compound & symmetry & functional & remark & result \\
\hline
L12 lanthanum tristannide & - & MACE-MPA-0 (machine-learned potential) & - & cell volume V 110.6 Å³; number of formula units Z 1 \\
Cs2PbSnI6 & P4/mmm, No. 123 & revPBE+D3(BJ) & - & volume of the conventional unit cell (10 atoms) 478.8 Å³ \\
Al3ReO8 & Cmmm, No. 65 & r2SCAN & - & unit cell volume (24 atoms) 227.5 Å³ \\
Fe2Co5 & C2/m, No. 12 & r2SCAN & - & unit-cell volume (14 atoms) 157.1 Å³ \\
rhombohedral cadmium titanate & - & r2SCAN & - & volume of the unit cell (hexagonal axes) 354.6 Å³; number of formula units Z 6; volume per atom 11.82 Å³ \\
TaTi2O6 & P-31m, No. 162 & PBEsol & - & unit-cell volume (Z = 1) 94.89 Å³ \\
Sr2B2N3I & P21, No. 4 & r2SCAN+rVV10 & - & volume of the conventional unit cell (Z = 2) 335.7 Å³; volume per atom 20.98 Å³ \\
Mn4Co6SiGe & Amm2 & r2SCAN & - & cell volume V 273.6 Å³; number of formula units Z 2; volume per atom 11.40 Å³ \\
BaCaRuInO6 & F-43m, No. 216 & HSE06 & not the ground state & cell volume 527.9 Å³; number of formula units Z 4 \\
Pd5Ga3 & Pbam & r2SCAN & - & conventional cell volume 233.0 Å³; number of formula units Z 2 \\
LuTiTaO6 & P21 & PBE & - & unit cell volume 213.5 Å³; number of atoms in the cell 18; volume per atom 11.86 Å³ \\
YAlCO & R-3m, No. 166 & SG4 & - & unit cell volume (hexagonal axes, Z = 6) 315.3 Å³; volume per atom 13.14 Å³ \\
CrV2O7 & C2/c & r2SCAN & - & unit-cell volume 396.0 Å³; number of formula units Z 4 \\
Bi2O2(SO3) & Aem2, No. 39 & r2SCAN & - & conventional cell volume 1011 Å³; number of formula units Z 8 \\
TiNbO4 & Imm2, No. 44 & SevenNet-l3i5 (machine-learned potential) & - & cell volume V (12 atoms) 222.7 Å³; volume per atom 18.56 Å³ \\
V7Cr & I4/mmm, No. 139 & AM05 & - & volume of the unit cell (16 atoms) 204.6 Å³ \\
hcp osmium & - & rVV10 & - & volume of the unit cell 29.42 Å³; number of atoms in the cell 2 \\
Cd2Zn5HgS2Te6 & Amm2, No. 38 & SevenNet-0 (machine-learned potential) & - & cell volume 942.7 Å³; number of formula units Z 2; volume per atom 29.46 Å³ \\
TiVGe & Pnma & r2SCAN & - & cell volume V 179.6 Å³; number of formula units Z 4 \\
BaSr3Ge2As4 & P21, No. 4 & r2SCAN & - & unit cell volume 578.3 Å³; number of formula units Z 2 \\
luzonite Ga3AlAs4 & P-43m & r2SCAN & - & volume of the conventional unit cell 182.3 Å³; number of formula units Z 1 \\
hafnium lead carbide & P63/mmc, No. 194 & r2SCAN & - & unit cell volume (Z = 2) 143.6 Å³ \\
Hg3CdTe4 & P-43m & PET-MAD-S 1.6 (machine-learned potential) & - & unit cell volume 283.6 Å³; number of atoms in the cell 8 \\
Cs3AgS2 & R-3c, No. 167 & r2SCAN+rVV10 & - & volume of the unit cell (hexagonal axes, 36 atoms) 1424 Å³; volume per atom 39.56 Å³ \\
CdSn2Se2Te & P3m1, No. 156 & PET-MAD-S 1.6 (machine-learned potential) & - & volume of the unit cell 166.9 Å³; number of formula units Z 1 \\
ordered Mg0.2Zn0.8Sc & P4/mmm, No. 123 & r2SCAN+D3(BJ)-ATM & - & volume of the conventional unit cell (10 atoms) 191.7 Å³; volume per atom 19.17 Å³ \\
RbAgSiF6 & P312 & HSE06 & - & cell volume V 160.6 Å³; number of formula units Z 1; volume per atom 17.84 Å³ \\
Sr4Ni3Sb & Pmm2, No. 25 & r2SCAN & - & volume of the conventional unit cell (Z = 1) 223.8 Å³ \\
ThMoB4 & Cmmm, No. 65 & r2SCAN & - & cell volume 273.4 Å³; number of formula units Z 4 \\
SrCuSF & P4/nmm, No. 129 & r2SCAN & - & unit cell volume (Z = 2) 134.1 Å³ \\
LaAl & Cmcm, No. 63 & PBEsol & - & conventional cell volume (Z = 8) 407.4 Å³ \\
Au2Ga2SSe3 & C2, No. 5 & rev-vdW-DF2 & doubtful: this method may have relaxed the cell to another structure than the given one & unit cell volume 377.3 Å³; number of atoms in the cell 16 \\